RuBiAs [P2_1/c] was studied in HSE06, where its theoretical band gap E_g equals 0.00 eV.